According to r2SCAN+rVV10, K3LiPa2S6 [C2/m, No. 12] has an average electron effective mass of 5.50 mₑ.
According to r²SCAN, Na4SnO4 [P-1] has an average electron effective mass of 0.42 mₑ.
At the r²SCAN level, SrAu2O2 [I41/amd, No. 141] shows an average electron effective mass of 0.24 mₑ.
According to r2SCAN+D3(BJ), Mg3Ga3Si2TaO14 [P321, No. 150] has an average electron effective mass of 0.62 mₑ.
At the r²SCAN level, LiB13C2 [Imma] shows an average electron effective mass of 0.93 mₑ.
At the r²SCAN level, Cs2SnGe3O9 [P63/m, No. 176] shows an average electron effective mass of 0.39 mₑ.
At the r2SCAN+rVV10 level, Mg4MnTe4S [I-4, No. 82] shows an average electron effective mass of 1.30 mₑ.
According to r2SCAN+U, KCr(CO3)(PO4) [P21, No. 4] has an average electron effective mass of 7.70 mₑ.
According to r²SCAN, Bi4AlGa3O12 [P2, No. 3] has an average electron effective mass of 0.36 mₑ.
According to r2SCAN+U, Na2YMnO4 [C2/c] has an average electron effective mass of 7.90 mₑ.
According to HSE06+D3(BJ), a sheet of BiSbSe3 [Pmn21] (3 layers) has an average electron effective mass of 0.24 mₑ.
According to AM05, Ca4H6BrCl [C2/m, No. 12] (uniaxial [010] strain of -1.5%) has an average electron effective mass of 0.69 mₑ.
According to r2SCAN+rVV10, Rb3CuSe2 [R-3c, No. 167] has an average electron effective mass of 0.38 mₑ.
According to r²SCAN, Cd6S5Se [R3m] has an average electron effective mass of 0.14 mₑ.
According to r2SCAN+rVV10, C14H12N2S4 [P21/c, No. 14] has an average electron effective mass of 6.00 mₑ.
At the GGA-PBEsol level, YAlPAs [P3m1, No. 156] shows an average electron effective mass of 0.15 mₑ.